First-principles data

| formula | symmetry | theory | result |
|---|---|---|---|
| Ga2InAlO6 | R3, no. 146 | MACE-MPA-0 (machine-learned potential) | unit cell volume (hexagonal axes) 310.4 Å³; number of formula units Z 3; volume per atom 10.35 Å³ |
| ordered Mo0.5W0.5Au5 | C2/m, no. 12 | EAM (force field) | unit cell volume 413.4 Å³; number of atoms in the cell 24 |
| BaSO4 | Cmcm | DFT-PBEsol | unit cell volume (24 atoms) 399.0 Å³ |
| GaAlN2 | Pmn21, no. 31 | DFT (LDA) | unit cell volume 87.11 Å³; number of formula units Z 2 |